Task: estimate the PBEsol result for Au2CuSb4 (R-3m).
Answer: cell volume V (hexagonal axes, Z = 3) 481.3 Å³

Task: estimate the r2SCAN+rVV10 result for Rb5TeCl3 (Cmcm).
Answer: volume of the unit cell 1394 Å³, number of formula units Z 4 and volume per atom 38.72 Å³

Q: What does SOGGA11 give for In4Al3N7 (R3m)?
A: The unit cell volume (hexagonal axes) is 559.8 Å³, the number of formula units Z is 3 and the volume per atom is 13.33 Å³.

Task: estimate the PBE+D3(BJ) result for Re4S5Te3 (Pm).
Answer: conventional cell volume 237.7 Å³ and number of formula units Z 1

Task: estimate the r2SCAN+rVV10 result for CuZnTlP4 (F222).
Answer: unit cell volume 1053 Å³ and number of formula units Z 8

Task: estimate the r2SCAN result for KZr2AsTe2 (P6_3/mmc).
Answer: cell volume 327.8 Å³, number of formula units Z 2 and volume per atom 27.32 Å³

Q: What does PBEsol give for wurtzite InN (P6_3mc)?
A: The cell volume is 61.91 Å³, the number of formula units Z is 2 and the volume per atom is 15.48 Å³.

Task: estimate the PET-MAD-S 1.6 (machine-learned potential) result for Mg2GeSnN4 (Pc).
Answer: unit-cell volume 205.7 Å³, number of formula units Z 2 and volume per atom 12.85 Å³

Q: What does r2SCAN give for MgHfIr2 (Fm-3m)?
A: The cell volume V (Z = 4) is 254.7 Å³ and the volume per atom is 15.92 Å³.

Task: estimate the r2SCAN result for Ti4O3N2 (P4/mmm).
Answer: volume of the conventional unit cell (9 atoms) 97.02 Å³ and volume per atom 10.78 Å³

Q: What does LDA give for Y2SnC (R-3m)?
A: The unit cell volume (hexagonal axes) is 253.2 Å³ and the number of atoms in the cell is 12.

Task: estimate the r2SCAN result for LaNiZn (P-62m).
Answer: volume of the unit cell 177.6 Å³ and number of atoms in the cell 9

Q: What does PET-OMAD-S (machine-learned potential) give for Ba3SrBi2 (Immm)?
A: The conventional cell volume is 506.9 Å³ and the number of formula units Z is 2.

Task: estimate the r2SCAN result for hexagonal close-packed Pt.
Answer: cell volume V 30.82 Å³, number of atoms in the cell 2 and volume per atom 15.41 Å³

Task: estimate the r2SCAN result for ZnPd3O7 (Pnma).
Answer: unit cell volume 536.4 Å³ and number of formula units Z 4

Task: estimate the r2SCAN result for Mg2HgF6 (P-31m).
Answer: volume of the unit cell 114.2 Å³, number of formula units Z 1 and volume per atom 12.69 Å³